Simulation summary

- Al6WO12 (space group P-1): HSE calculated smallest valence-to-conduction band separation at the same k-point 3.68 eV, D_calc 5.18 g/cm3, energy relative to competing phases 77 meV per atom